DFT results

| crystal | space group | system | theory | calculated Eg [eV] | measured |
|---|---|---|---|---|---|
| SnPbBa2Se3S | Pm | under uniaxial strain of +2% in the [001] direction, other dimensions fixed | DD-r2SCANH | 2.17 | - |
| NaRb2BAs2 | C2/m | - | hybrid DFT (HSE06) | 2.13 | - |
| LaLiSe2 | R-3m | - | HSEsol | 2.27 | - |
| 4H-MnBaO2 | - | - | hybrid DFT (HSE06) | 2.54 | - |
| FeKHBP2O9 | P-1 | - | hybrid DFT (HSE06) | 4.19 | - |
| CaGe2O5 | Pbam | - | hybrid DFT (HSE06) | 4.88 | - |
| Nb4N3 | Cmmm | - | hybrid DFT (HSE06) | 0.00 | NbN0.75 (alloy): band gap 0 eV (metallic, no gap) |
| HgCdPb2Se4 | I-42m | - | vdW-DF-cx | 0.31 | - |